Computed values

Compound  Symmetry  System  Method  Remark  Result
WMoSe2Te2  P3m1, no. 156  W_Te⁰ (next to 3 Mo), 24-atom cell, chemical potentials of the pure elements  RPBE  doubtful: it includes the strain energy of another functional's geometry  formation energy 4.6 eV
SrTlPb  P6_3/mmc, no. 194  -  r²SCAN  -  density 8.42 g/cm³; energy above competing phases 83 meV/atom; cohesive energy 2.64 eV/atom; states at Fermi level 0.55 per eV per atom
HfNbBe2B2  P63/mmc  -  r²SCAN  -  bulk modulus 209 GPa
Be2C  Fm-3m, no. 225  -  GGA-PBEsol  without LO-TO splitting  highest zone-center phonon frequency 712 cm⁻¹